Simulation summary

Formula  Symmetry  Case  Method  Result
Ga2Ti2O7  C2/m  (10-1) surface  DFT (r2SCAN)  γ_surf 0.80 J m-2
Cmcm TaB(010) on Cmc21 ZrGeTe4(010)  -  -  r2SCAN+rVV10  smallest cross-interface atomic separation 2.55 Å; interface dipole barrier -0.48 eV
BaLa2Fe2O7  I4/mmm  -  r2SCAN+U  nearest-neighbour bond length d(Fe–O) 1.98 Å; nearest-neighbour bond length d(La–O) 2.33 Å; nearest-neighbour bond length d(Ba–O) 2.79 Å
RbKLi2Te2  P4mm  -  WC  ΔHf -1.07 eV per atom
CoSi2 in contact with Si (100), with Ir segregation  -  -  DFT (r2SCAN)  interfacial energy γ 0.76 J m-2
La3FeSiS7 (11-20)  P63, No. 173  outermost layer a half-occupied layer of Fe2Si2S2, subsurface 2 S, from the bulk band edges  hybrid DFT (HSE06)  surface electron affinity (EA) 3.59 eV
Ba2TaO4  I4/mmm, No. 139  -  OFR2  D(E) averaged from about 0.2 eV below to about 0.2 eV above EF 0.311 states/eV per atom
C11H12ClO4P  P-1  -  r2SCAN+rVV10  energy separation between the two highest valence bands 0.19 eV